Simulation summary

DFT (r2SCAN) gives the Ca 2p photoelectron line of Au4CaSb2 (Pnma, No. 62) (reference: calcium, in space group 225) an EB referred to the Fermi level of 345.94 eV, a shift in binding energy of -0.26 eV, an initial-state CLS of -0.75 eV and a screening contribution to the core-level shift of 0.49 eV. DFT (r2SCAN) gives the N 1s photoelectron line of ε-NTa (P-62m, No. 189) (reference: TiN, in space group 225) an EB referred to the Fermi level of 398.00 eV, a shift in binding energy of 0.83 eV, an initial-state CLS of 0.51 eV and a screening contribution to the core-level shift of 0.32 eV. DFT (r2SCAN) predicts that the N 1s core level of Ti8CN7 (Fm-3m) (reference: TiN, in space group 225) has an EB referred to the Fermi level of 397.07 eV, a shift in binding energy of -0.10 eV, an initial-state CLS of -0.08 eV and a screening contribution to the core-level shift of -0.03 eV. DFT (r2SCAN) predicts that the Ti 2p photoelectron line of ordered TiGe1.5Si0.5 (C2221, No. 20) (reference: titanium, in space group 194) has an EB referred to the Fermi level of 453.75 eV, a shift in binding energy of -0.05 eV, an initial-state CLS of -0.14 eV and a screening contribution to the core-level shift of 0.09 eV. DFT (r2SCAN) predicts that the Fe 2p photoelectron line of AlFe2Mn (I4mm, No. 107) (reference: LaFePO, in space group 129) has an EB referred to the Fermi level of 707.19 eV, a shift in binding energy of 0.39 eV, an initial-state CLS of 0.37 eV and a screening contribution to the core-level shift of 0.01 eV. hybrid DFT (HSE06) gives the Ta 4f7/2 photoelectron line of TaZn2 (P63/mmc, No. 194) an EB referred to the Fermi level of 21.81 eV. DFT (r2SCAN) predicts that the Al 2p photoelectron line of τ-AlMn (P4/mmm, No. 123) (reference: aluminium, in space group 225) has an EB referred to the Fermi level of 72.02 eV, a shift in binding energy of -0.68 eV, an initial-state CLS of -0.98 eV and a screening contribution to the core-level shift of 0.30 eV. DFT (r2SCAN) gives the Pt 4f photoelectron line of Pt3V (Pm-3m, No. 221) (reference: platinum, in space group 225) an EB referred to the Fermi level of 71.66 eV, a shift in binding energy of 0.59 eV, an initial-state CLS of 0.31 eV and a screening contribution to the core-level shift of 0.28 eV. DFT (r2SCAN) gives the Co 2p photoelectron line of CoSn2 (I4/mcm, No. 140) (reference: CoTe2, in space group 164) an EB referred to the Fermi level of 777.88 eV, a shift in binding energy of -0.18 eV, an initial-state CLS of 0.07 eV and a screening contribution to the core-level shift of -0.25 eV. DFT (r2SCAN) gives the Cu 2p photoelectron line of epsilon-Cu3Sn (Pmmn, No. 59) (reference: copper, in space group 225) an EB referred to the Fermi level of 933.19 eV, a shift in binding energy of 0.49 eV, an initial-state CLS of 0.31 eV and a screening contribution to the core-level shift of 0.18 eV.